Computed values

Task: estimate the r²SCAN+U result for zircon-type ErCrO4 (remark: 4f moments left out).
Answer: largest atomic moment 0.80 μB, magnetisation 0.15 T and lead of parallel spins over the best other order 5 meV per magnetic atom

Task: estimate the r²SCAN with HSE06 band edges result for a Sm_{Sr} center in monazite-type strontium selenate.
Answer: zero phonon line (hole capture at charge -1) 4.26 eV, relaxation energy (hole capture at charge -1) 1.56 eV, mean phonon energy (hole capture at charge -1) 44 meV, lower bound on the Huang Rhys factor (hole capture at charge -1) 35.2, classical barrier to nonradiative capture (hole capture at charge -1) 1.18 eV and emission peak if radiative (hole capture at charge -1) 2.71 eV